When monoclinic CaC2N2Se2 (C2/c) is calculated with hybrid DFT (HSE06), the a-axis lattice constant is 10.39 angstrom, the lattice constant b is 6.556 angstrom, the lattice parameter c is 7.962 angstrom, the calculated density is 3.061 g/cm^3, the average nearest-neighbor distance ⟨d_NN⟩ is 1.542 angstrom and the β (conventional cell) is 89.52 deg.
We ran r2SCAN+rVV10 on Fd-3m NdMg2(111) on Fm-3m NiSi2(110) and found that its W_sep is 2.79 J/m2, its shortest interfacial contact distance is 2.59 angstrom and its contact potential is -1.44 eV.
We ran r2SCAN+rVV10 on LaZn3Sb3 (P63/mmc) and found that its La 5d PDOS per atom integrated over occupied states is 2.1, its La 4f PDOS per atom integrated over occupied states is 0.2, its mean energy of the filled lanthanum 4f states measured from the valence band edge is -1.77 eV, its Zn 3d PDOS per atom integrated over occupied states is 10, its mean energy of the filled zinc 3d states measured from the valence band edge is -7.69 eV and its Sb 5s PDOS per atom integrated over occupied states is 1.7.
When holes in rhombohedral YBiB2O6 (R-3) is calculated with r2SCAN + spin-orbit coupling, the maximum S²σ/τ at 300 K is 28 ×10¹⁰ W/(m K² s), the maximum S²σ/τ at 600 K is 43 ×10¹⁰ W/(m K² s) and the maximum S²σ/τ at 900 K is 45 ×10¹⁰ W/(m K² s).
We ran r2SCAN+U on triclinic Fe3Ba2HP6O22 (P-1) and found that its H quadrupolar coupling constant C_Q (absolute value) is 0.039 MHz and its H NQR frequency ν_NQR (highest line) is 0.039 MHz.
We ran r2SCAN+rVV10 on tetragonal InCsPo2 (I4/mcm) and found that its E(VB) − E(VB−1) is 0.00 eV.
When triclinic SnK2Se3 (P-1) (-1.5% biaxial strain in the (001) plane) is calculated with hybrid DFT (HSE06), the computed bandgap is 2.6 eV.
When orthorhombic carbon dioxide (Pbcn) is calculated with DFT-LDA (remark: doubtful: the pseudopotential, basis or grid may have caused an error), the conduction-band effective mass is 2.67 m_0.